Simulation summary

[r2SCAN+rVV10] Ge–S glass (33 at.% Ge and 67 at.% S) (remark: a learned potential made the glass): vibrational entropy at 300 K = 3.66 k_B per atom, zero-point energy = 42.9 meV/atom
[DFT-PBEsol] SrMgSi [Pnma]: lowest optical phonon at the zone centre (negative if imaginary) = 87.03 cm⁻¹, mean linear thermal expansion coefficient at 300 K = 15.29 10⁻⁶/K, mean Grüneisen parameter at 300 K = 1.352, heat capacity at constant pressure at 300 K = 71.25 J/(mol K), entropy at 298.15 K = 95.64 J/(mol K)